Calculated properties

[r2SCAN] Bi25O35(AsO4) [P1, triclinic]: states at the Fermi level per eV per atom of its element (Bi 6s) = 0.018, states at the Fermi level per eV per atom of its element (Bi 6p) = 0.29, states at the Fermi level per eV per atom of its element (As 4s) = 0.001, states at the Fermi level per eV per atom of its element (As 4p) = 0.004, states at the Fermi level per eV per atom of its element (O 2p) = 0.043
[r2SCAN] VTe4O12 [P1, triclinic]: elastic constant (C45) = -2.3 GPa, elastic constant (C46) = 2.7 GPa, elastic constant (C56) = -13.0 GPa
[r2SCAN] La4Ga2Ge5 [P2/m, monoclinic]: states at the Fermi level per eV per atom of its element (La 5d) = 0.51, states at the Fermi level per eV per atom of its element (La 4f) = 0.063, states at the Fermi level per eV per atom of its element (Ga 4s) = 0.013, states at the Fermi level per eV per atom of its element (Ga 4p) = 0.15, states at the Fermi level per eV per atom of its element (Ge 4s) = 0.026, states at the Fermi level per eV per atom of its element (Ge 4p) = 0.17
[WC] Cs2Rb2Li2BiSb [Pm, monoclinic]: electron effective mass = 0.15 electron masses
[HSE06] AgFe2Br8 [C2/m, monoclinic]: calculated band gap = 0.8 eV
[r²SCAN+rVV10 shifted to the HSE06 gap] KCa2BiCl8 [P2/m, monoclinic]: refractive index at long wavelengths = 1.80, electronic permittivity = 3.23, refractive index at 589 nm = 1.84, birefringence at long wavelengths = 0.021, birefringence at 589 nm = 0.019, Abbe number = 25
[r²SCAN+rVV10 with HSE06 band edges] I4/mmm NbGa3(112) on F-43m ZnS(110), fit 2 (remark: this method failed a lab check: a barrier's change between two metals on one substrate): electron barrier = 1.35 eV, hole barrier = 2.05 eV
[r2SCAN] Ru2AuGa3 [P4/mmm, tetragonal]: interband ε2 (0.5 eV) = 32, interband ε2 (0.75 eV) = 26, interband ε2 (1 eV) = 24, interband ε2 (1.25 eV) = 16, interband ε2 (1.5 eV) = 18, interband ε2 (2 eV) = 17
[r²SCAN+U] MgNi4O8 [R-3m, rhombohedral]: vibrational free energy (50 K) = 82 meV/atom, vibrational free energy (100 K) = 81 meV/atom, vibrational free energy (200 K) = 77 meV/atom, vibrational free energy (298 K) = 66 meV/atom, vibrational free energy (600 K) = 1 meV/atom, vibrational free energy (1000 K) = -139 meV/atom
[PBEsol] MgMoRu2 [P4/mmm, tetragonal]: phonon-limited resistivity at 300 K = 24 μΩ cm
[r2SCAN] CaAg2Al2 [P4/nmm]: electrons per atom (filled shells, Ag 4d) = 9.8, band centre from the Fermi level (filled shells, Ag 4d) = -5.60 eV, electrons per atom (filled shells, Al 3p) = 2.6, band centre from the Fermi level (filled shells, Al 3p) = -2.57 eV
[r²SCAN+U] MgMnO4 [C222_1, orthorhombic]: volume = 12 Å³ per atom
[r²SCAN + spin-orbit coupling] GaS2 [P-1], holes (remark: The undoped crystal's own electrons and holes change the coefficient by 10 μV/K or more up to 10¹⁸ per cm³ at 900 K, and the second set's often at heavier doping and lower temperature too. Those values hang on the gap, and on giving electrons and holes the same relaxation time. r2SCAN usually makes a gap too narrow. HSE06 gives these bands a gap of 2.16 eV): Seebeck coefficient at 300 K (doping 1e+18 per cm³) = 703 μV/K, Seebeck coefficient at 300 K (doping 1e+19 per cm³) = 505 μV/K, Seebeck coefficient at 300 K (doping 1e+20 per cm³) = 309 μV/K, Seebeck coefficient at 300 K (doping 1e+21 per cm³) = 129 μV/K
[r2SCAN] KMg4As3 [P4/mmm]: formation energy = -0.8 eV per atom
[r2SCAN] WNi5Cu2 [I4/mmm, tetragonal]: states at the Fermi level = 0.84 per eV per atom
[r2SCAN] ZnRuO4 [P2/c, monoclinic], (001) face, O termination above O and ZnRu: work function = 6.4 eV